Computed values

NiGe(010)/Ge(001) interface with Bi substituted for Ge, 0.78×10¹⁴/cm² by DFT (r2SCAN) (remark: the Fermi level reaches a band edge; an idealized interface; this method failed its lab check) → change in electron barrier height upon doping -0.05 eV
Y3Ge5(0001)/Ge(111) interface with P substituted for Ge, 1.2×10¹⁴/cm² by DFT (r2SCAN) (remark: the Fermi level reaches a band edge; an idealized interface; this method failed its lab check) → change in electron barrier height upon doping -0.05 eV
Pt(001) contact on GaN(0001) with Ga replaced by Zn at the interface, 0.71×10¹⁴/cm² by DFT (r2SCAN) (remark: an idealized interface; this method failed its lab check on Si and Ge) → change in electron barrier height upon doping 0.08 eV
fluorine at an interfacial interstitial position in the NiGe(010)/Ge(001) contact, 0.78×10¹⁴/cm² by DFT (r2SCAN) (remark: another sort of site lies lower; the Fermi level reaches a band edge; an idealized interface; this method failed its lab check) → change in electron barrier height upon doping -0.06 eV
CoSi2(001)/Si(001) interface with 1/2 ML of Co and Sn substituted for Si, 1.69×10¹⁴/cm² by hybrid DFT (HSE06) (remark: an idealized interface; the same calculation in r2SCAN failed its lab check) → change in electron barrier height upon doping -0.04 eV
Sc3Si5(11-20)/Si(001) interface with Ga substituted for Si, 1.12×10¹⁴/cm² by hybrid DFT (HSE06) (remark: a lone dopant may differ; an idealized interface; the same calculation in r2SCAN failed its lab check) → change in electron barrier height upon doping 0.16 eV
fluorine at an interfacial interstitial position in the TiSi(010)/Si(110) contact, 1.59×10¹⁴/cm² by hybrid DFT (HSE06) (remark: another sort of site lies lower; an idealized interface; the same calculation in r2SCAN failed its lab check) → change in electron barrier height upon doping 0.10 eV
ruthenium substitution for nickel at the NiSi(100)/Si(111) interface, 0.65×10¹⁴/cm² by DFT (r2SCAN) (remark: an idealized interface; this method failed its lab check) → change in electron barrier height upon doping 0.05 eV